Simulation summary

PBEsol run on cubic RhAl3 (Pm-3n) finished: lowest Γ-point phonon frequency excluding acoustic modes (imaginary reported as negative) = 124.5 cm⁻¹, linear CTE α_avg (300 K) = 13.26 ×10⁻⁶ K⁻¹, mode-averaged Grüneisen parameter at T = 300 K = 2.261, Cp at 300 K = 91.52 J/(mol K), standard entropy at 298.15 K = 108.72 J/(mol K)